a largely disordered Lu3Ru/a-HfO2 stack, with 7 interfacial O atoms per nm² was studied in r2SCAN with HSE06 band edges (remark: a learned potential made the glass; doubtful), where its E_F − E_v at the interface equals 4.588 eV.
a cubic HoTl(100) contact to tetragonal PZT 50/50 (110) [perovskite (100)] was studied in r2SCAN+rVV10 with HSE06 band edges (remark: this method failed a lab check: a barrier's change between two metals on one substrate; 4f levels left out), where its E_F − E_v at the interface equals 3.06 eV.
Within r2SCAN with hybrid band edges, a-Nb0.9Mg0.1O2.35/gallium nitride (remark: a learned potential made the glass) is found to have a valence band offset (barrier for holes from GaN into Nb0.9Mg0.1O2.35) of 1.209 eV.
an IrRh/a-HfO2 stack was studied in r2SCAN with HSE06 band edges (remark: a learned potential made the glass; doubtful), where its E_F − E_v at the interface equals 3.05 eV.
a crystalline NbAlC2/a-HfO2 stack was studied in r2SCAN with HSE06 band edges (remark: a learned potential made the glass; doubtful), where its E_F − E_v at the interface equals 4.355 eV.
Within r2SCAN with HSE06 band edges, a W3Mo/a-ZrO2 stack (remark: a learned potential made the glass; doubtful) is found to have an E_F − E_v at the interface of 3.87 eV.
Re3Ti on amorphous ZrO2 was studied in r2SCAN with HSE06 band edges (remark: a learned potential made the glass; doubtful), where its E_F − E_v at the interface equals 3.879 eV.
Within r2SCAN with HSE06 band edges, a largely disordered Ba3Pt/a-HfO2 stack, with 2 interfacial O atoms per nm² (remark: a learned potential made the glass; doubtful) is found to have an E_F − E_v at the interface of 4.637 eV.